First-principles data

## tetragonal HgCdTe₂ [P-4m2]
r2SCAN+rVV10 and r2SCAN results
wavenumber of the most intense infrared band: 118 cm-1
infrared intensity IIR of the strongest IR-active phonon: 291 km/mol
total infrared intensity: 565 km/mol
highest LO frequency of the IR-active modes: 156 cm-1

## hexagonal PbI₂ [P6₃mc]
r2SCAN+rVV10 results
energy above the convex hull: 0.0 meV/atom
cohesive energy: 2.74 eV/atom
volumetric mass density: 6.02 g cm⁻³
spin-orbit-corrected formation energy per atom: -0.645 eV/atom
observed: PbI2 (P-3m1): cohesive energy 139.7 kcal/mol; PbI2 (hexagonal, P-3m1): density 6160 kg/m³ (298 K); PbI2 (trigonal, P-3m1): formation enthalpy -175.5 kJ/mol, or -0.6063 eV/atom (298 K)

## triclinic C₂₂H₃₂MnN₁₂O₁₀ [P-1]
r2SCAN+rVV10 results
magnetization M: 0.06 μ_B/atom

## tetragonal YNbPt₆ [P4/mmm]
r2SCAN results
450 nm reflectance: 63 %
550 nm reflectance: 62 %
633 nm reflectance: 57 %
650 nm reflectance: 57 %

## rhombohedral YInSeS [R3m]
r2SCAN+rVV10 results
layer exfoliation energy: 30.6 meV/Å²
exfoliation energy per atom: 108 meV/atom
exfoliation energy without layer relaxation: 48.4 meV/Å²
exfoliation energy relative to a lower-energy bulk stacking: 34.1 meV/Å²

## orthorhombic Cs₂InSb [Amm2]
r2SCAN+rVV10 shifted to the HSE06 gap results
zero-frequency electronic refractive index: 3.01
electronic part of the relative permittivity (εel): 9.08
index of refraction n for 589 nm light: 3.17
birefringence in the long-wavelength limit: 0.852
refractive-index anisotropy at 589 nm: 1.773
direct absorption edge (α = 1 μm⁻¹): 0.60 eV

## orthorhombic NiPt₃ [Pmmn]
r2SCAN results
electric field gradient Vzz at Ni: 2.88 ×10²¹ V/m²
η of the EFG at Ni: 0.02
Ni quadrupolar coupling constant CQ (absolute value): 11.3 MHz
highest ν_NQR(Ni): 5.64 MHz

## Tm3FeSi3 [C2/m], neutral Tm vacancy, site 4i at 0.25 0 0.23, Tm-rich
r2SCAN results
unrelaxed formation energy E_f: 3.64 eV
change in total magnetization ΔM (4f moments not counted): 0.4 Bohr magnetons